TiNbFe₄ (F4̄3m) by r2SCAN meta-GGA => EFG V_zz (Ti) 0.00 ×10²¹ V/m², EFG V_zz (Nb) 0.00 ×10²¹ V/m², EFG V_zz (Fe) -5.29 ×10²¹ V/m², asymmetry parameter of the electric field gradient at Fe 0.00
CaPdSn₂ (P2₁/m) by r2SCAN meta-GGA => EFG V_zz (Ca) 1.57 ×10²¹ V/m², asymmetry parameter of the electric field gradient at Ca 0.17, size of the Ca NMR quadrupolar coupling C_Q 1.55 MHz, highest Ca NQR frequency 0.331 MHz, EFG V_zz (Pd) -4.52 ×10²¹ V/m², asymmetry parameter of the electric field gradient at Pd 0.03
La(OH)₂I (P2₁/m) by r2SCAN meta-GGA => EFG V_zz (La) 13.9 ×10²¹ V/m², asymmetry parameter of the electric field gradient at La 0.27, size of the La NMR quadrupolar coupling C_Q 69.0 MHz, highest La NQR frequency 14.7 MHz, EFG V_zz (I) 13.4 ×10²¹ V/m², asymmetry parameter of the electric field gradient at I 0.21
WMoSe₂S₂ (P3̄m1) by r²SCAN+rVV10 => EFG V_zz (W) -18.9 ×10²¹ V/m², asymmetry parameter of the electric field gradient at W 0.00, EFG V_zz (Mo) -5.91 ×10²¹ V/m², asymmetry parameter of the electric field gradient at Mo 0.00, size of the Mo NMR quadrupolar coupling C_Q 3.15 MHz, highest Mo NQR frequency 0.944 MHz